| compound | space group | theory | result |
|---|---|---|---|
| GaSbSTe2 | Pm | DFT (PBEsol) | cell volume V 282.2 Å³; number of atoms in the cell 10 |
| MgGeS₂ | #166 | PET-OMat-S (machine-learned potential) | unit cell volume (hexagonal axes, Z = 3) 231.0 Å³ |
| Pb5SSe4 | Immm | GFN1-xTB (tight binding) | volume of the conventional unit cell (20 atoms) 508.1 Å³ |
| Li2AuIn2 | I41/amd | r2SCAN meta-GGA | unit cell volume (20 atoms) 416.2 Å³ |
| Nb₃O₅ | #1 | DFT (PBEsol) | cell volume V (Z = 2) 188.2 Å³ |
| HfNb₃Ru₂N₆ | #156 | PET-OMAD-S (machine-learned potential) | cell volume (12 atoms) 126.9 Å³ |
| Ge₃Bi₂Te₆ | #160 | rev-vdW-DF2 | cell volume (hexagonal axes) 1013 Å³; number of formula units Z 3; volume per atom 30.69 Å³ |
| Pt3Ag3SnSb | Pmm2 | SevenNet-l3i5 (machine-learned potential) | conventional cell volume 148.3 Å³; number of formula units Z 1 |
| Y3Sc2InN6 | Cmmm | r2SCAN meta-GGA | cell volume 320.3 Å³; number of formula units Z 2 |
| Ag₂ThBr₆ | #162 | r²SCAN+D3(BJ) | unit cell volume (9 atoms) 275.4 Å³; volume per atom 30.60 Å³ |
| Y₂SnSe₄ | #12 | MACE-MPA-0 (machine-learned potential) | conventional cell volume (Z = 2) 422.0 Å³; volume per atom 30.14 Å³ |
| CoAuGeSi | #31 | DFT (PBEsol) | cell volume V (Z = 2) 117.0 Å³ |
| rubidium hexafluorozirconate | #164 | revTPSS | volume of the conventional unit cell 163.8 Å³; number of atoms in the cell 9; volume per atom 18.20 Å³ |
| Zr₃CoGe₂ | #62 | r2SCAN meta-GGA | cell volume (Z = 4) 439.8 Å³; volume per atom 18.32 Å³ |
| MnCoSi₄ | #123 | r2SCAN meta-GGA | conventional cell volume 74.46 Å³; number of atoms in the cell 6 |
| CdZn₂STe₂ | #119 | DFT-LDA | cell volume (12 atoms) 312.6 Å³ |
| ordered CuAlSTe₀.₇₅Se₀.₂₅ | #6 | HSE06 hybrid DFT | unit cell volume (16 atoms) 357.2 Å³; volume per atom 22.32 Å³ |
| ZrCl₂Br₂ | #13 | HSE06+D3 | unit-cell volume 324.7 Å³; number of atoms in the cell 10; volume per atom 32.47 Å³ |
| AgCuCdSiTe₄ | #82 | r²SCAN+rVV10 | unit cell volume 466.7 Å³; number of atoms in the cell 16 |
| Na₂HgSiS₂Se₂ | #42 | HSE06 hybrid DFT | unit-cell volume (32 atoms) 844.4 Å³; volume per atom 26.39 Å³ |
| Sc₂MgO | #166 | r2SCAN meta-GGA | cell volume (hexagonal axes, 12 atoms) 206.9 Å³; volume per atom 17.24 Å³ |
| LiMnVF₆ | #102 | HSE06 hybrid DFT | unit cell volume (Z = 2) 211.9 Å³; volume per atom 11.77 Å³ |
| Cd₈Te₇S | #111 | r²SCAN+rVV10 | volume of the unit cell 532.2 Å³; number of formula units Z 1 |
| YMgAuO₃ | #160 | r2SCAN meta-GGA | volume of the unit cell (hexagonal axes, 18 atoms) 265.5 Å³ |
| La₂EuS₄ | #122 | r2SCAN meta-GGA | unit cell volume (Z = 4) 671.4 Å³ |
| In₄Al₄NAs₇ | #160 | DFT (PBEsol) | conventional cell volume (hexagonal axes, 48 atoms) 1137 Å³; volume per atom 23.68 Å³ |
| niobium diphosphide | #12 | r2SCAN meta-GGA | conventional cell volume 193.1 Å³; number of atoms in the cell 12 |
| ordered Ge₀.₅Si₀.₅O₂ | #5 | r2SCAN meta-GGA | unit cell volume (36 atoms) 468.7 Å³ |
| BiOsWO7 | P21 | HSE06 hybrid DFT | volume of the unit cell (Z = 2) 281.2 Å³ |
| A15 V₃Sb | - | PET-OMAD-S (machine-learned potential) | volume of the conventional unit cell 115.6 Å³; number of atoms in the cell 8 |
| Hf₄CoP | #124 | r2SCAN meta-GGA | volume of the conventional unit cell 213.7 Å³; number of formula units Z 2; volume per atom 17.81 Å³ |
| AuTaF₆ | #132 | r²SCAN0+SOC | unit cell volume 242.0 Å³; number of formula units Z 2; volume per atom 15.13 Å³ |